Computed values

Ho2V2O7 (Fd-3m) / r2SCAN meta-GGA / E(lowest non-altermagnetic order) − E(lowest altermagnetic order) -16.7 meV per magnetic atom